| Crystal | Symmetry | Method | Remark | Magnetic moment [μB/formula unit] |
|---|---|---|---|---|
| Au5K3 | P6_3/mmc | DFT-r2SCAN | - | 0.00 |
| LiSr4SiS4 | Pban | DFT-r2SCAN | - | 0.00 |
| Al3NiRhCo | P4mm | DFT-PBE | another spin order may be lower | 0.50 |
| CoNbTi4 | P4/mmm | DFT-HSE06 | - | 0.98 |
| RuRhCrFeP4 | Pm | r2SCAN+SOC | another spin order may be lower | 1.25 |
| wurtzite MnO | P6_3mc | r2SCAN+U | - | 0.00 |
| In2Te2Se | Cc | r2SCAN+rVV10 | - | 0.00 |
| Al4RhSr | Pmma | DFT-r2SCAN | - | 0.00 |
| Hf2TeO6 | P2_1/c | DFT-r2SCAN | - | 0.00 |
| VCdCuO4 | Cmcm | DFT-r2SCAN | - | 0.00 |
| SrCaSn | Pnma | optB86b-vdW | - | 0.00 |
| CdMgSe2 | P3m1 | HSEsol | - | 0.00 |